Simulation summary

Q: What does r2SCAN give for orthorhombic LaAg3In2 (Cmmm, No. 65)?
A: The unit cell volume is 272.0 Å³ and the number of formula units Z is 2.

Q: What does r2SCAN+rVV10 give for trigonal In2Te (P-3m1, No. 164)?
A: The unit cell volume (3 atoms) is 90.42 Å³ and the volume per atom is 30.14 Å³.

Q: What does MS-PBEl give for hexagonal BaTiAs2 (P63/mmc, No. 194)?
A: The unit cell volume is 198.2 Å³ and the number of atoms in the cell is 8.

Task: estimate the PET-OMat-S (machine-learned potential) result for monoclinic MgHg2Se3 (Cm, No. 8).
Answer: unit cell volume 353.2 Å³ and number of atoms in the cell 12

Q: What does HSE06 give for orthorhombic ZrTi2Si6 (C222, No. 21)?
A: The unit cell volume (Z = 2) is 266.3 Å³.

Q: What does LDA give for tetragonal Hf4W (I4/m, No. 87)?
A: The unit cell volume is 193.8 Å³, the number of formula units Z is 2 and the volume per atom is 19.38 Å³.

Q: What does LDA give for rhombohedral PbBr2 (R-3m, No. 166)?
A: The unit cell volume (hexagonal axes, Z = 3) is 294.1 Å³.

Task: estimate the r2SCAN+rVV10 result for monoclinic Sr2CaUP4 (P2/m, No. 10).
Answer: unit cell volume 204.2 Å³, number of formula units Z 1 and volume per atom 25.52 Å³

Task: estimate the PBEsol result for K3MoCl6 (Fm-3m).
Answer: unit cell volume (Z = 4) 1185 Å³

Q: What does PBEsol give for Sr2CuO3 (Immm)?
A: The unit cell volume is 170.3 Å³, the number of formula units Z is 2 and the volume per atom is 14.19 Å³.

Task: estimate the PET-OMat-S (machine-learned potential) result for LaPdGeP (P4/nmm).
Answer: unit cell volume 172.5 Å³ and number of formula units Z 2

Q: What does HSE06 give for Mg4VO5 (C2/m)?
A: The unit cell volume is 188.4 Å³ and the number of atoms in the cell is 20.